DFT results

rock-salt VC [Fm-3m], +1% biaxial strain in the (001) plane
functional: PBEsol
density of electronic states g(E) within roughly 0.2 eV on either side of the Fermi level: 0.556 states/eV per atom
average vF: 4.736 10⁵ m/s
E_strained − E_unstrained: 3.972 meV per atom
mean biaxial stress (tension positive): 7.397 GPa